r²SCAN predicts that Al1 Mg2 P2 Ru5 (P4/mbm, No. 127) has an energy above hull of 33 meV/atom, a cohesive energy of 5.05 eV/atom, a states at Fermi level of 0.56 per eV per atom, an unenhanced Sommerfeld coefficient of 13.1 mJ/(mol K²) and a density of 7.50 g/cm³.
GGA-PBEsol gives As3 Ga2 In1 (Imm2, No. 44) a lowest optical phonon at the zone centre (negative if imaginary) of 58.07 cm⁻¹, a mean linear thermal expansion coefficient at 300 K of 5.967 10⁻⁶/K, a mean Grüneisen parameter at 300 K of 0.719, a heat capacity at constant pressure at 300 K of 141.30 J/(mol K) and an entropy at 298.15 K of 211.38 J/(mol K).
r2SCAN+rVV10 gives glassy 72.4SiO<sub>2</sub>·19.5ZrO<sub>2</sub>·8.1Al<sub>2</sub>O<sub>3</sub> (remark: a learned potential made the glass) a vibrational entropy at 300 K of 1.82 k_B per atom and a zero-point energy of 96.2 meV/atom.
r²SCAN gives C3 Ge3 Nb2 Ta4 (C2/c, No. 15) an energy above hull of 22 meV/atom, a cohesive energy of 7.16 eV/atom, a states at Fermi level of 0.31 per eV per atom, an unenhanced Sommerfeld coefficient of 8.9 mJ/(mol K²), a density of 11.33 g/cm³ and a formation energy with spin-orbit coupling of -0.558 eV/atom.
r²SCAN predicts that Lu1 Ni5 Sn1 (Pnma, No. 62) has an energy above hull of 0.0 meV/atom, a cohesive energy of 4.74 eV/atom, a states at Fermi level of 0.81 per eV per atom, an unenhanced Sommerfeld coefficient of 13.44 mJ/(mol K²), a density of 10.18 g/cm³ and a formation energy with spin-orbit coupling of -0.332 eV/atom.
GGA-PBEsol predicts that F2 H1 Li3 (C2/c, No. 15) (remark: doubtful) has a mean linear thermal expansion coefficient at 300 K of 31.06 10⁻⁶/K, a mean Grüneisen parameter at 300 K of 1.486, a heat capacity at constant pressure at 300 K of 111.48 J/(mol K) and an entropy at 298.15 K of 88.80 J/(mol K).
r²SCAN predicts that Hf3 Ni2 Si3 (Cmcm, No. 63) has an isochoric heat capacity (50 K) of 43.2 J/(mol K), an isochoric heat capacity (100 K) of 101.6 J/(mol K), an isochoric heat capacity (200 K) of 157.6 J/(mol K), an isochoric heat capacity (298 K) of 177.6 J/(mol K), an isochoric heat capacity (600 K) of 193.6 J/(mol K) and an isochoric heat capacity (1000 K) of 197.6 J/(mol K).
r²SCAN gives Heusler Rh<sub>2</sub>CuSn (Fm-3m, No. 225) a lowest optical phonon at the zone centre (negative if imaginary) of 171.4 cm⁻¹, a mean linear thermal expansion coefficient at 300 K of 9.899 10⁻⁶/K, a mean Grüneisen parameter at 300 K of 2.178, a heat capacity at constant pressure at 300 K of 97.64 J/(mol K) and an entropy at 298.15 K of 136.64 J/(mol K).